compound  space group  method  B_0 [GPa]  experiment
monoclinic P (elemental phosphorus)  P2/m  r²SCAN+rVV10  34  P (black, Cmce): bulk modulus 30.4 GPa (298 K, isothermal)
Fe2P2O7  P21/c  r²SCAN+U  104  -
tetragonal Ca3Mg4  I4/mmm  r2SCAN  27  -
hexagonal Au2In3IrY3  P-62m  r2SCAN  100  -
tetragonal GeLaNRh  P4/nmm  r2SCAN  143  -
orthorhombic Ag3Au2Mg  Cmmm  r2SCAN  108  -
hexagonal C2PSiZr4  P-6m2  r2SCAN  167  -
YTiAu4  P4/mmm  r2SCAN  131  -
Cr2Rh2C  R-3m  r2SCAN  234  -
cubic InScZn  F-43m  PBEsol  75  -
L21 Ag2DyIn  -  r2SCAN  88  -
orthorhombic B4Cr3Mo  Imm2  r2SCAN  270  -
Sc2AuSi2  P4/mbm  r2SCAN  118  -
hexagonal AgSnYb  P-6m2  r²SCAN+rVV10  67  -
tetragonal InK2Sr  P4/mmm  PET-OMat-S (machine-learned potential)  8  -
orthorhombic CaIn6Ni6  Immm  r2SCAN  113  -
orthorhombic B3Fe8Ge2  Pmmn  r2SCAN  186  -
hcp cobalt metal  -  rev-vdW-DF2  229  bulk modulus 191 GPa (298 K)
triclinic C14H14Mn2N2O16P2  P-1  r²SCAN+rVV10  38  -
Cd3ZnS3Se  R3m  PBEsol  62  -
CsH2F3  P212121  r2SCAN  11  -
MoSi2-type Hf2Cu  I4/mmm  r2SCAN  126  -
rhombohedral GaInMgO4  R3m  r2SCAN  169  -
tetragonal GaSbO4 (gallium antimonate)  I41md  r2SCAN  209  -
zinc aluminate spinel  -  r²SCAN0  227  bulk modulus 201.7 GPa (gahnite, powder, isothermal, third-order Birch-Murnaghan, unusually high K' = 7.62)
tetragonal Bi2InP2Pt7  I4/mmm  r2SCAN  150  -
monoclinic Cl4CsOV  C2  r²SCAN+rVV10  14  -
orthorhombic InK2NaSb2  Cmce  r²SCAN+rVV10  23  -
A15 Mo3Ge  Pm-3n  r2SCAN  253  -
monoclinic MoN3Y  C2/c  r2SCAN  60  -
tetragonal In2OY4  I4/mmm  r2SCAN  71  -
cubic AuLuNi4  F-43m  r2SCAN  171  -